* MoS8SnVW (space group Cm): r2SCAN+D3(BJ) cell volume V (24 atoms) 455.0 Å³
* RhNi2Co3 (space group P4/mmm): MACE-MPA-0 (machine-learned potential) cell volume V 69.70 Å³, number of atoms in the cell 6
* GePt31S32 (space group Amm2): r2SCANh cell volume V 2383 Å³, number of atoms in the cell 128
* Co3RuSi8 (space group Pmmm): DFT-LDA cell volume V (12 atoms) 154.8 Å³, volume per atom 12.90 Å³
* SrCa2Zn3 (space group P4/mmm): DFT (r2SCAN) cell volume V (Z = 1) 155.7 Å³, volume per atom 25.95 Å³
* CoCu4Sn7 (space group Cmm2): MACE-MPA-0 (machine-learned potential) cell volume V (Z = 2) 484.8 Å³
* TiRuSi (space group Pnma): DFT (r2SCAN) cell volume V 173.4 Å³, number of atoms in the cell 12
* Mg4HfN4 (space group P-43m): DFT (PBE) cell volume V 119.2 Å³, number of atoms in the cell 9
* Co3Ge4Pd (space group C2/m): r2SCAN+rVV10 cell volume V (Z = 2) 216.8 Å³
* Na4PNF2 (space group P3m1): PET-MAD-S 1.6 (machine-learned potential) cell volume V (Z = 1) 126.5 Å³
* ordered Sn0.5Ge0.25Si0.25 (space group Pmm2): r2SCAN+D3(BJ) cell volume V 110.3 Å³, number of atoms in the cell 4
* GaMoTa2 (space group Fm-3m): PET-OMat-S (machine-learned potential) cell volume V 269.1 Å³, number of atoms in the cell 16